Computed values

Crystal; Space group; System; Method; Remark; Result
Be2PbS3; P-3m1, no. 164; -; HSE06; -; calculated band gap 0.0 eV
AgGaSO; P1, no. 1; ordering with P1 symmetry, 60% of pairs unlike; SevenNet-0 (machine-learned potential); doubtful: a label or description may not fit the structure that was computed; energy relative to the I212121 order -1.033 meV/atom
AcSCl; P21/c, no. 14; -; r2SCAN+rVV10; -; "bulk over shear modulus 1.91; longitudinal sound speed 3.36 km/s; transverse sound speed 1.87 km/s; mean sound speed 2.08 km/s; Debye temperature 196 K; minimum lattice thermal conductivity 0.40 W/(m K)"
Li8PuO6; R-3; -; r2SCAN+U; -; magnetic moment 0.3 μB per atom
Pt6GaSi; I-42m, no. 121; -; r2SCAN; -; resistivity times mean free path along worst axis 18.2 ×10⁻¹⁶ Ω m²
Y3PdAl5; P-62m, no. 189; -; LDA (VWN); -; density of states within about 0.2 eV of the Fermi level 0.324 states/eV per atom
Sc3Ir3Ge2B; P-62m, no. 189; -; r2SCAN; -; formation energy -1.0 eV per atom
Sr3CoSb2O9; C2/m, no. 12; -; r2SCAN+U shifted to the HSE06 gap; -; "refractive index at long wavelengths 1.97; electronic permittivity 3.88; refractive index at 589 nm 2.02; birefringence at long wavelengths 0.021; birefringence at 589 nm 0.024; onset of direct absorption at 1 per μm 3.36 eV"
MgZr2Al2; P4/mbm, no. 127; -; r2SCAN; -; "colour CIELAB (L*) 78; colour CIELAB (a*) -3; colour CIELAB (b*) 5; colour CIELAB (C*) 6"
Cr2(PO4)(P2O7); C2/c, no. 15; -; r2SCAN+U; without LO-TO splitting; highest zone-center phonon 1138 cm⁻¹
Li2PtSb; F-43m, no. 216; -; r2SCAN; -; states at the Fermi level 0.30 per eV per atom
Pd8Sn3; C2/m, no. 12; uniaxial [100] strain of +4.5%; HSE06; doubtful: the average over energy may be far from the value at the Fermi level itself, and can even change the other way; density of states within about 0.4 eV of the Fermi level 0.318 states/eV per atom
LiAl3; Cmmm; -; SCAN+rVV10; -; calculated band gap 0.0 eV
α-cristobalite germanium oxide; -; +3% biaxial (110) strain at constant perpendicular cell length; PBEsol; -; "energy relative to the unstrained cell 3.751 meV/atom; mean in-plane stress, positive in tension 1.295 GPa"
Y5AgAu4; P4/mmm, no. 123; -; r2SCAN; -; "plasma frequency 5.06 eV; rms Fermi velocity 6.63 ×10⁵ m/s; resistivity times mean free path 13.2 ×10⁻¹⁶ Ω m²; lowest plasma frequency 4.63 eV; highest plasma frequency 5.25 eV; resistivity times mean free path along best axis 12.0 ×10⁻¹⁶ Ω m²"
Ba2ScAlO5; Cm, no. 8; -; r2SCAN shifted to the HSE06 gap; -; "onset of direct absorption at 1 per μm 3.88 eV; calculated onset above band gap 0.57 eV; onset of direct absorption at 10 per μm 6.03 eV; direct absorption at 589 nm 0.00 per μm; efficiency of an ideal solar cell 0.5 μm thick by direct absorption 0.5 %"